DFT results

We ran r2SCAN+U on FeBPO4(OH)2 [P3221, #154] and found that its principal component of the electric field gradient at the boron site is -0.31 ×10²¹ V/m², its asymmetry parameter η of the B EFG tensor is 0.81, its magnitude of CQ(B) is 0.303 MHz, its highest NQR transition frequency for B is 0.167 MHz, its principal component of the electric field gradient at the phosphorus site is -2.31 ×10²¹ V/m² and its asymmetry parameter η of the P EFG tensor is 0.56.
We ran DFT-r2SCAN on Ba4PdTi2O10 [Cmce, #64] and found that its principal component of the electric field gradient at the titanium site is 0.65 ×10²¹ V/m², its asymmetry parameter η of the Ti EFG tensor is 0.77, its magnitude of CQ(Ti) is 3.88 MHz and its highest NQR transition frequency for Ti is 0.779 MHz.
We ran DFT-r2SCAN on YIn2Ga [P4/mmm, #123] and found that its principal component of the electric field gradient at the yttrium site is 1.61 ×10²¹ V/m², its asymmetry parameter η of the Y EFG tensor is 0.00, its principal component of the electric field gradient at the indium site is 10.7 ×10²¹ V/m², its asymmetry parameter η of the In EFG tensor is 0.28, its magnitude of CQ(In) is 200 MHz and its highest NQR transition frequency for In is 33.2 MHz.
When Ba2Pt6AsP [R-3m] is calculated with DFT-r2SCAN, the principal component of the electric field gradient at the barium site is -7.07 ×10²¹ V/m², the asymmetry parameter η of the Ba EFG tensor is 0.00, the magnitude of CQ(Ba) is 40.4 MHz, the highest NQR transition frequency for Ba is 20.2 MHz, the principal component of the electric field gradient at the arsenic site is -1.35 ×10²¹ V/m² and the asymmetry parameter η of the As EFG tensor is 0.00.